Sc5NCl8 (C2/m)
functional: DFT (r2SCAN)
energy of formation: -2.2 eV/atom

Pd4HfMg5 (P4/mmm, #123)
functional: DFT (r2SCAN)
nearest neighbours (Mg–Pd): 2.72 Å
nearest neighbours (Hf–Hf): 3.09 Å

FrBrF4 (Immm, #71)
functional: DFT (r2SCAN)
distance to the next valence band: 0.28 eV

Al2GeSe (I-42d, #122), at a pressure of 4 GPa
functional: PET-OMAD-S (machine-learned potential)
elastic constant C44: 35.92 GPa
Poisson's ratio (Hill average): 0.336
longitudinal speed of sound in a polycrystal: 5.417 km/s
transverse speed of sound in a polycrystal: 2.694 km/s
elastic Debye temperature: 319.9 K

beta-SnF2
functional: DFT (r2SCAN)
highest phonon frequency: 511 cm-1
highest longitudinal phonon frequency at gamma: 511 cm-1

monoclinic HfO2 (P21/c, #14), sulfur-for-oxygen substitution next to a zirconium-for-hafnium substitution
functional: hybrid DFT (HSE06)
metastable transition level above valence band (+5/+4): 0.36 eV
metastable transition level below conduction band (+5/+4): 5.33 eV
metastable transition level above valence band (+4/+3): 1.98 eV
metastable transition level below conduction band (+4/+3): 3.71 eV
metastable transition level above valence band (+3/+2): 0.87 eV
metastable transition level below conduction band (+3/+2): 4.82 eV

GaGePo (R-3m, #166)
functional: r2SCAN+rVV10
theoretical band gap: 0.0 eV

BaGaPO (P3m1), at 600 K
functional: DFT (r2SCAN)
frequency below which heat is carried in 100 nm grains (50%): 63 cm-1
frequency below which heat is carried in 100 nm grains (90%): 166 cm-1